Within RPBE, B19 TiPd (Pmma) is found to have a unit cell volume of 64.60 Å³ and a number of formula units Z of 2.